Simulation summary

r2SCAN+rVV10 predicts that MnAs2F12 (P-1) has a cell volume V of 183.2 Å³, a number of atoms in the cell of 15 and a volume per atom of 12.21 Å³.
r2SCAN+rVV10 predicts that Y(NH2)Te (Pnma) has a cell volume V of 336.6 Å³ and a number of atoms in the cell of 20.
PBEsol gives WC-type ruthenium monoboride a cell volume V (Z = 1) of 19.83 Å³ and a volume per atom of 9.915 Å³.
PBEsol gives TaFePt2 (I4/mmm) a cell volume V of 115.8 Å³ and a number of atoms in the cell of 8.
r2SCAN+rVV10 predicts that Sr3(BO3)P (P63/mmc) has a cell volume V of 301.6 Å³ and a number of atoms in the cell of 16.
AFQMC predicts that rocksalt magnesium monosulfide has a cell volume V of 139.6 Å³ and a number of atoms in the cell of 8.
PBE gives AsCuS2 (P3m1) a cell volume V (Z = 1) of 74.41 Å³ and a volume per atom of 18.60 Å³.
optB88-vdW gives Ga2YInAl2N6 (Cm) a cell volume V of 261.9 Å³ and a number of formula units Z of 2.
r²SCAN predicts that Zn2SiS4 (I-42d) has a cell volume V (28 atoms) of 563.0 Å³.
GAM predicts that Ca6Sc2N2Bi3Sb (C2) has a cell volume V (28 atoms) of 740.1 Å³.
rev-vdW-DF2 predicts that monoclinic tungsten(IV) oxide has a cell volume V of 134.5 Å³ and a number of atoms in the cell of 12.
PBEsol predicts that K2Bi3Pb (R-3m) has a cell volume V (hexagonal axes, Z = 3) of 628.1 Å³.
r²SCAN predicts that thiospinel iron thiochromite has a cell volume V (56 atoms) of 987.0 Å³.
MACE-MPA-0 (machine-learned potential) predicts that In2Ga3P2As3 (Cm) has a cell volume V (20 atoms) of 496.1 Å³.
r²SCAN predicts that FeTi3N3 (P4/mmm) has a cell volume V (Z = 1) of 69.30 Å³ and a volume per atom of 9.900 Å³.
r2SCAN+rVV10 predicts that KYCdSeS2 (R3m) has a cell volume V (hexagonal axes, 18 atoms) of 477.5 Å³ and a volume per atom of 26.53 Å³.
r2SCAN+rVV10 gives C16H14O4S (P-1) a cell volume V (Z = 2) of 700.7 Å³ and a volume per atom of 10.01 Å³.
PBE gives MgSnN2 (magnesium tin nitride) (P3m1) a cell volume V of 57.77 Å³ and a number of formula units Z of 1.
PET-OMAD-S (machine-learned potential) predicts that Mg4ZnAl (I422) has a cell volume V of 242.4 Å³ and a number of formula units Z of 2.
r2SCAN+rVV10 gives BaMn(BO3)2 (R-3) a cell volume V (hexagonal axes) of 348.0 Å³, a number of formula units Z of 3 and a volume per atom of 11.60 Å³.
HSE06 gives wurtzite-derived Mg2PN3 a cell volume V of 256.8 Å³ and a number of formula units Z of 4.
PET-MAD-S 1.6 (machine-learned potential) gives Zr4Ti4Zn4GaSi3 (I222) a cell volume V (32 atoms) of 528.3 Å³.
MACE-MPA-0 (machine-learned potential) predicts that Sn3In2Se3Te3 (C2/m) has a cell volume V (Z = 2) of 653.0 Å³.
PBEsol predicts that Ca3AlGa2Si2NbO14 (C2) has a cell volume V of 554.8 Å³ and a number of formula units Z of 2.
r²SCAN gives 15R-carborundum (R3m) a cell volume V (hexagonal axes, Z = 15) of 319.3 Å³.
PET-OMAD-S+D3(BJ) (machine-learned potential) gives In8Te3Se3S2 (Pm) a cell volume V of 458.6 Å³ and a number of formula units Z of 1.
PBEsol gives anatase-type zirconium oxide a cell volume V (12 atoms) of 170.7 Å³ and a volume per atom of 14.22 Å³.
r²SCAN gives NbAuGa (P63/mmc) a cell volume V of 100.1 Å³, a number of atoms in the cell of 6 and a volume per atom of 16.69 Å³.
PBE gives CsNaSn2 (C2/c) a cell volume V of 1405 Å³ and a number of formula units Z of 8.
r²SCAN predicts that CaNiIn2 (Cmcm) has a cell volume V (Z = 4) of 341.0 Å³ and a volume per atom of 21.31 Å³.
r²SCAN predicts that SrMgSbF (P4/nmm) has a cell volume V (8 atoms) of 188.1 Å³.
LDA predicts that InGaP2 (R-3m) has a cell volume V (hexagonal axes) of 216.9 Å³ and a number of formula units Z of 3.